Calculated properties

crystal  space group  functional  result
triclinic C28H22Br4O4  P-1  r2SCAN+rVV10  mean Bader atomic volume of carbon 9.2 Å3; mean Bader atomic volume of hydrogen 6.0 Å3; mean Bader atomic volume of oxygen 15.5 Å3; mean Bader atomic volume of bromine 34.6 Å3
NiCu4Au  C2/m  r2SCAN  mean Bader atomic volume of nickel 11.4 Å3; mean Bader atomic volume of copper 11.2 Å3; mean Bader atomic volume of gold 17.7 Å3
monoclinic K5LiGe2O7  P21/c  r2SCAN  mean Bader atomic volume of potassium 19.9 Å3; mean Bader atomic volume of lithium 3.0 Å3; mean Bader atomic volume of germanium 8.3 Å3; mean Bader atomic volume of oxygen 18.0 Å3
CaAu8Ga4  I4/mmm  r2SCAN  mean Bader atomic volume of calcium 13.2 Å3; mean Bader atomic volume of gold 21.3 Å3; mean Bader atomic volume of gallium 12.6 Å3